Calculated properties

## 1T-palladium diselenide, [0001]–[11̄00] shear strain: +1.5%
DFT (PBEsol) results
lowest optical phonon at the zone centre (negative if imaginary): 110.5 cm⁻¹

## AlBAs₂ (P4̄m2), biaxial ε∥ = +0.75%, (001) plane
DFT (PBEsol) results
lowest optical phonon at the zone centre (negative if imaginary): 72.09 cm⁻¹

## stannite-type Cu₂HgGeS₄, [001]–[110] shear strain: +2.25%
r2SCAN meta-GGA results
lowest optical phonon at the zone centre (negative if imaginary): 44.43 cm⁻¹

## ordered Au₂Sn₀.₅Si₀.₅S₃ (Cm)
DFT (PBEsol) results
lowest optical phonon at the zone centre (negative if imaginary): 29.32 cm⁻¹

## CdIn₄P₄Se (R3m)
DFT (PBEsol) results
lowest optical phonon at the zone centre (negative if imaginary): 31.57 cm⁻¹

## MgCu₂SiSe₄ (Pmn2₁), -1.2% [010] uniaxial strain
DFT (PBEsol) results
lowest optical phonon at the zone centre (negative if imaginary): 40.72 cm⁻¹

## diindium pentatelluride (In₂Te₅) (C2/m), +2.25% uniaxial deformation along [010], cell otherwise fixed
rVV10 results
lowest optical phonon at the zone centre (negative if imaginary): 30.26 cm⁻¹

## L12 FePd₃
r2SCAN meta-GGA results
lowest optical phonon at the zone centre (negative if imaginary): 130.8 cm⁻¹

## In₇NAs₆ (R3m)
r2SCAN meta-GGA results
lowest optical phonon at the zone centre (negative if imaginary): 25.12 cm⁻¹

## CsHSe (P2₁/m)
PET-OMAD-S (machine-learned potential) results
lowest optical phonon at the zone centre (negative if imaginary): 19.35 cm⁻¹

## BaLaN₄ (C2)
PET-OMAD-S (machine-learned potential) results
lowest optical phonon at the zone centre (negative if imaginary): 77.40 cm⁻¹

## MgZnSi (F4̄3m), in the MgZnGa lattice
DFT (PBEsol) results
lowest optical phonon at the zone centre (negative if imaginary): 216.1 cm⁻¹
electron-phonon coupling constant λ: 0.292
electrons' mean free path at 300 K: 13.08 nm

## ordered Cd₀.₂₅Zn₀.₇₅S (P4̄3m)
r2SCAN meta-GGA results
lowest optical phonon at the zone centre (negative if imaginary): 71.40 cm⁻¹
mean lattice thermal conductivity at 300 K: 14.81 W/(m K)
mean lattice thermal conductivity at 300 K with a single isotope of each element: 15.59 W/(m K)

## CuPb₂As₃ (Cc), under biaxial strain of +3% in the (010) plane, other dimensions fixed
DFT (PBEsol) results
lowest optical phonon at the zone centre (negative if imaginary): 37.02 cm⁻¹

## HgZn₅S₄Te₂ (Cm)
Stillinger-Weber (force field) results
lowest optical phonon at the zone centre (negative if imaginary): 61.53 cm⁻¹

## MgBiSbF₈ (Cm)
rVV10 results
lowest optical phonon at the zone centre (negative if imaginary): 81.65 cm⁻¹